Simulation summary

Mg2ScMoO6 (C2/m) by SevenNet-0 (machine-learned potential) -> volume of the conventional unit cell 229.2 Å³, number of formula units Z 2, volume per atom 11.46 Å³
LiCo2VS4 (Fmm2) by DFT (r2SCAN) -> volume of the conventional unit cell (Z = 4) 630.1 Å³
HfGa2 (P6/mmm) by DFT-PBE -> volume of the conventional unit cell 52.44 Å³, number of atoms in the cell 3, volume per atom 17.48 Å³
trigonal GeNi3Si5 (P3m1) by DFT (r2SCAN) -> volume of the conventional unit cell 120.6 Å³, number of atoms in the cell 9
tetragonal Nb4NiSi (P4/mcc) by DFT-PBEsol -> volume of the conventional unit cell 187.2 Å³, number of atoms in the cell 12
monoclinic Ga2Na2S3Se (Pm) by PET-MAD-S 1.6 (machine-learned potential) (remark: doubtful: it relaxed to a cell whose proportions differ from the given one's by over 8%) -> volume of the conventional unit cell 173.8 Å³, number of atoms in the cell 8, volume per atom 21.73 Å³
Si3GeS8 (P1) by rVV10 -> volume of the conventional unit cell (12 atoms) 282.1 Å³
hexagonal CdS (P63mc) by DFT-PBEsol -> volume of the conventional unit cell (16 atoms) 395.2 Å³
LiCa3C20 (Pmmm) by DFT (r2SCAN) -> volume of the conventional unit cell (24 atoms) 242.4 Å³
orthorhombic CdCs2Ge3Se8 (P212121) by r²SCAN+D4 -> volume of the conventional unit cell (56 atoms) 1778 Å³
CaPd2SiAs (Fmm2) by OFR2 -> volume of the conventional unit cell (Z = 4) 354.1 Å³, volume per atom 17.71 Å³
orthorhombic Ge4Hf2Ni4Ti (Immm) by DFT (r2SCAN) -> volume of the conventional unit cell (Z = 2) 316.8 Å³
B2 MnNi by DFT-PBEsol -> volume of the conventional unit cell 23.61 Å³, number of formula units Z 1, volume per atom 11.81 Å³
cubic InV3 (Pm-3n) by MACE-MPA-0 (machine-learned potential) -> volume of the conventional unit cell (8 atoms) 122.2 Å³
trigonal Al2BaC2 (P-3m1) by DFT (LDA) -> volume of the conventional unit cell 73.88 Å³, number of formula units Z 1, volume per atom 14.78 Å³
orthorhombic NbSbSi3Ti (Cmcm) by DFT (r2SCAN) -> volume of the conventional unit cell (24 atoms) 391.2 Å³
rhombohedral NiS6V3 (R-3) by DFT (r2SCAN) -> volume of the conventional unit cell (hexagonal axes, 30 atoms) 509.7 Å³
hexagonal N3Ta2W (P-6) by DFT (LDA) -> volume of the conventional unit cell (6 atoms) 65.11 Å³, volume per atom 10.85 Å³
Rb4PtAs2 (R-3m) by DFT-PBEsol -> volume of the conventional unit cell (hexagonal axes, 21 atoms) 816.3 Å³
monoclinic C3Si2 (C2/m) by DFT-PBEsol -> volume of the conventional unit cell (20 atoms) 196.6 Å³, volume per atom 9.829 Å³
orthorhombic Li4Ta5W (Cmmm) by MACE-MPA-0 (machine-learned potential) (remark: doubtful: it relaxed to a cell whose proportions differ from the given one's by over 8%) -> volume of the conventional unit cell (Z = 2) 356.4 Å³, volume per atom 17.82 Å³
tetragonal AgNaS (P4/nmm) by PBEsol+D3(BJ) -> volume of the conventional unit cell 108.9 Å³, number of formula units Z 2, volume per atom 18.15 Å³
CrAl3 (I4/mmm) by PET-OMat-S (machine-learned potential) (remark: not the ground state) -> volume of the conventional unit cell (16 atoms) 234.6 Å³
orthorhombic Al3BiO6 (Cmc21) by r²SCAN+rVV10 -> volume of the conventional unit cell (120 atoms) 1402 Å³, volume per atom 11.68 Å³
cubic AgCl6Cs2In by revPBE -> volume of the conventional unit cell 1298 Å³, number of formula units Z 4
trigonal BiGa2N3 (P3m1) by DFT-PBE -> volume of the conventional unit cell 172.7 Å³, number of atoms in the cell 12
triclinic C20F5O2Sb3 (P1) by r²SCAN+rVV10 -> volume of the conventional unit cell 796.8 Å³, number of atoms in the cell 60
trigonal Br6CrMgRb (P312) by DFT-PBEsol -> volume of the conventional unit cell 294.3 Å³, number of formula units Z 1
rhombohedral Al2GaInO6 (R3) by SevenNet-0 (machine-learned potential) -> volume of the conventional unit cell (hexagonal axes) 303.2 Å³, number of formula units Z 3, volume per atom 10.11 Å³
LaGeBi (Cmcm) by r²SCAN+rVV10 -> volume of the conventional unit cell 339.8 Å³, number of formula units Z 4
rhombohedral Cd3Se2Te3Zn2 (R3m) by DFT (r2SCAN) -> volume of the conventional unit cell (hexagonal axes) 898.6 Å³, number of formula units Z 3, volume per atom 29.95 Å³
orthorhombic CuGa2Zn6 (Immm) by DFT (r2SCAN) -> volume of the conventional unit cell (18 atoms) 298.3 Å³